Computed values

Within r²SCAN, a Mg2O4Pd(110) slab (Cmmm, orthorhombic) (top layer half a layer of Mg, then 2 O) is found to have a γ_surf of 1.51 J m⁻².

Within r²SCAN, a FeMnO6Y2(001) slab (P21/c, monoclinic) is found to have a γ_surf of 1.21 J m⁻².

an As2CrTi(10-10) slab (P-3m1, trigonal) (top layer As, then Ti) was studied in r²SCAN, where its γ_surf equals 1.19 J m⁻².

Within PET-OMat-S (machine-learned potential), a C14 CeOs2(10-10) slab (P63/mmc, hexagonal) (thickness t = 9.2 Å) is found to have a γ_surf of 1.75 J m⁻².

an AlBCaO4(010) slab (Ccc2, orthorhombic) (top layer O, then Ca) was studied in r²SCAN, where its γ_surf equals 0.44 J m⁻².

a NiAs-type scandium monotelluride(10-12) slab (P63/mmc, hexagonal) was studied in GGA-PBEsol, where its γ_surf equals 0.80 J m⁻².

an AlNi4Si3(3-1-21) slab (R3, rhombohedral) (spin polarization neglected) was studied in r²SCAN, where its γ_surf equals 1.39 J m⁻².

a CuIrS2(100) slab (P2/m, monoclinic) (thickness t = 17.7 Å) was studied in GGA-PBEsol, where its γ_surf equals 0.95 J m⁻².